DFT results

Task: estimate the r2SCAN meta-GGA result for SrGeTeS (space group Pmn2_1).
Answer: heat of formation -1.20 eV/atom